{"formula": "monoclinic Ni3BAs", "sg": "C2/m", "xc": "DFT (r2SCAN)", "free-carrier plasma frequency [eV]": 3.51, "root mean square (RMS) electron velocity on the Fermi surface [×10⁵ m/s]": 3.77, "ρ·λ [×10⁻¹⁶ Ω m²]": 15.9, "minimum plasma frequency [eV]": 3.05, "highest plasma frequency ωp in any direction [eV]": 4.20, "ρλ product along the best axis [×10⁻¹⁶ Ω m²]": 11.4}
{"formula": "HfO2(210) (polar orthorhombic hafnia structure)–Nb(110) interface", "xc": "r²SCAN+rVV10", "remark": "this method failed a lab check: a work of adhesion's change between two substrates", "work of interfacial separation per unit area [J/m²]": 1.73, "adhesion energy Wad (capped at twice the metal's surface energy) [J/m²]": 1.73, "contact angle [deg]": 108}
{"formula": "cubic Ru2TaIn", "sg": "Fm-3m", "xc": "DFT (r2SCAN)", "Fermi-level density of states g(EF) in the presence of SOC [per eV per atom]": 0.04}
{"formula": "trigonal palladium(II) metaarsenate (PdAs2O6)", "sg": "P-31m", "xc": "DFT (r2SCAN)", "E_f [eV per atom]": -1.09}